Calculated properties

crystal & space group & case & theory & remark & result & observed \\
\hline
Li3PSe4 & Pmn21 & at 6 GPa & hybrid DFT (HSE06) & - & calculated E$_{g}$^dir 2.973 eV & - \\
Ag$_{2}$PtBa$_{6}$ & P2$_{1}$/c & - & DFT (r2SCAN) & - & average atomic basin volume of barium from Bader analysis 43.5 Å3; average atomic basin volume of platinum from Bader analysis 43.2 Å3; average atomic basin volume of silver from Bader analysis 54.2 Å3 & - \\
Fe9Si & I41/a & (130) surface & DFT (r2SCAN) & - & surface energy γ 2.51 J m-2 & - \\
Al$_{2}$Mn & C2/c & double counting: fixed, bands: r2scan, kelvin: 600 & r2SCAN+DMFT at 600 K with a fixed double counting, paramagnetic & - & gap in the paramagnetic DMFT spectral function 0.0 eV; largest DMFT instantaneous on-site magnetic moment (z component) 2.37 μB & - \\
Sn$_{2}$O(C$_{4}$O$_{4}$)·H$_{2}$O & C2/m & - & r2SCAN+rVV10 & - & ratio of bulk to shear moduli (K/G) 2.27; speed of longitudinal sound waves 3.93 km s⁻¹; transverse sound velocity 2.07 km s⁻¹; average elastic wave velocity v$_{m}$ 2.32 km s⁻¹; Θ$_{D}$ 299 K; minimum lattice thermal conductivity κ$_{min}$ 0.85 W/mK & - \\
Hg2Sn & P-3m1 & (10-13) surface & r2SCAN+rVV10 & perhaps lowered by a distortion & surface energy γ 0.48 J m-2 & - \\
Cu$_{3}$Ni & I4/mmm & - & EAM (force field) & - & cell volume per atom 11.6 Å³/atom & - \\
AuMnTi$_{2}$ & P4/mmm & - & DFT (r2SCAN) & - & Ti 3d partial density of states at the Fermi level per eV per Ti atom 0.76; Mn 3d partial density of states at the Fermi level per eV per Mn atom 0.28; Au 5d partial density of states at the Fermi level per eV per Au atom 0.12 & - \\
SrAsF$_{7}$ & P-1 & - & DFT (r2SCAN) & - & unsigned quadrupole coupling constant (QCC) of As 27.4 MHz; max. NQR freq. (As) 13.7 MHz & - \\
C$_{10}$H$_{12}$N$_{2}$O$_{4}$Zn & P2/c & - & r2SCAN+rVV10 & - & stiffness coefficient c$_{46}$ -4.9 GPa & - \\
cubic potassium chloride (100)/hexagonal Ba$_{4}$Ta$_{2}$O$_{9}$ (10-12) interface & - & - & r2SCAN+rVV10 with HSE06 band edges & - & valence-band offset (KCl minus Ba$_{4}$Ta$_{2}$O$_{9}$) -1.55 eV; conduction-band offset (KCl minus Ba$_{4}$Ta$_{2}$O$_{9}$) -0.559 eV & - \\
MnCr2Se4 & C2/m & - & DFT (r2SCAN) & - & avg. on-site spring constant k of Mn 65 N/m; avg. on-site spring constant k of Cr 159 N/m; avg. on-site spring constant k of Se 119 N/m & - \\
Pt$_{3}$Pd$_{4}$Rh & Pmm2 & - & DFT (r2SCAN) & - & electric field gradient (EFG) V$_{zz}$ at rhodium nuclei 1.22 ×10²¹ V/m²; electric field gradient asymmetry η at the rhodium nucleus 0.67 & - \\
Ag$_{2}$Pt$_{2}$Ca$_{5}$ & Cmce & - & DFT (r2SCAN) & - & Fermi-level density of states g(E$_{F}$) in the presence of SOC 0.51 per eV per atom & - \\
B$_{4}$C & Cm & Cl$_{C}$, crystallographic site 2a located at 0.57, 0, 0.92 & hybrid DFT (HSE06) & - & no-phonon line energy for hole trapping by the defect in charge state 0 2.23 eV; Franck–Condon shift for hole capture at charge 0 0.30 eV; avg. phonon energy (h⁺ capture at q = 0) 75 meV; classical hole capture barrier from the configuration coordinate diagram (initial charge 0) 3.16 eV; vertical emission energy for radiative hole capture by the 0 state 1.94 eV; free-to-bound emission linewidth at 300 K (hole capture in charge state 0) 0.37 eV & - \\
Pt$_{3}$MgLa$_{2}$P$_{4}$ & P-4m2 & - & DFT (r2SCAN) & - & D$_{calc}$ 9.06 g/cm3 & - \\
ZrSnBr$_{6}$ & R-3 & - & hybrid DFT (HSE06) & - & lowest zone-center optical phonon frequency (negative if imaginary) 10.14 cm-1 & - \\
RuCa$_{2}$NaO$_{6}$ & P2$_{1}$/c & - & DFT (r2SCAN) & - & calculated total gap width in the non-metallic spin channel 1.15 eV & - \\
GaCdSbSe & R3m & V$_{Cd}$ & r2SCAN+rVV10 with HSE06 band edges & further charges may be stable & (2-/-) level relative to the valence band maximum 0.39 eV; (2-/-) level's depth below the conduction band minimum 0.57 eV & - \\
C$_{15}$H$_{15}$MnN$_{4}$O$_{5}$ & P-1 & - & r2SCAN+rVV10 & - & number of 2p electrons per nitrogen atom in filled states 3.2; normalized first moment of the occupied N 2p projected density of states about the VBM -5.44 eV; number of 1s electrons per hydrogen atom in filled states 0.6; normalized first moment of the occupied H 1s projected density of states about the VBM -5.28 eV & - \\
Sr$_{2}$BaO$_{3}$ & Immm & - & DFT (r2SCAN) & - & bulk modulus B 86 GPa & - \\
MgSe & P2$_{1}$/m & at a pressure of 1.5 GPa & DFT (LDA) & - & calculated band-gap energy 1.56 eV & MgSe (zinc blende, F-43m) at ambient pressure: band gap = 4.05 eV (300 K) \\
Ti$_{2}$Hf$_{3}$SiO$_{12}$ & I4$_{1}$/a & - & DFT (r2SCAN) & - & cell volume per atom 10.3 Å³/atom & - \\
Sn$_{2}$Rh$_{3}$Sb$_{2}$ & P2$_{1}$/c & 119Sn Mössbauer resonance & DFT (r2SCAN) & - & Sn Mössbauer isomer shift with respect to CaSnO$_{3}$ or SnO$_{2}$ 1.94 mm/s; QS(Sn) -1.54 mm/s; electric field gradient (EFG) V$_{zz}$ at tin nuclei 18.0 ×10²¹ V/m²; electric field gradient asymmetry η at the tin nucleus 0.46 & - \\
BePt gate electrode on amorphous zirconia & - & - & DFT (r2SCAN) & a learned potential made the glass & work function Φ of the detached electrode 4.27 eV; unrelaxed W$_{ad}$ 2.63 J m-2 & - \\
AlRuZr & Cmcm & - & AM05 & - & density of states within about 0.2 eV of the Fermi energy 0.580 states/eV per atom & - \\
WZr glass & - & - & DFT (r2SCAN) & a learned potential made the glass & Kubo–Greenwood ρ$_{dc}$ at 300 K 151 micro-ohm cm & - \\
Al$_{2}$V$_{3}$ & C2/c & - & DFT (r2SCAN) & - & imaginary part of the interband dielectric function at 0.5 eV 66; imaginary part of the interband dielectric function at 0.75 eV 49; imaginary part of the interband dielectric function at 1 eV 40; imaginary part of the interband dielectric function at 1.25 eV 36; imaginary part of the interband dielectric function at 1.5 eV 31; imaginary part of the interband dielectric function at 2 eV 27 & - \\
film of cubic indium phosphide (100) on defect chalcopyrite zinc indium selenide (100) & - & - & r2SCAN+rVV10 & - & minimum atom–atom distance between film and substrate 2.37 angstrom & - \\
SnNb$_{4}$C$_{2}$Te & P-6m2 & - & DFT (r2SCAN) & - & Fermi-level density of states g(E$_{F}$) in the presence of SOC 0.50 per eV per atom & - \\
Ni$_{3}$B & Cmcm & - & DFT (r2SCAN) & - & stiffness coefficient c$_{11}$ 266 GPa; stiffness coefficient c$_{12}$ 241 GPa; stiffness coefficient c$_{13}$ 210 GPa; stiffness coefficient c$_{22}$ 336 GPa; stiffness coefficient c$_{23}$ 181 GPa; stiffness coefficient c$_{33}$ 318 GPa & - \\
V$_{2}$Y$_{2}$O$_{7}$ & Fd-3m & neutral Vac$_{V}$, V-rich & r2SCAN+U & - & net moment change -5 μB & - \\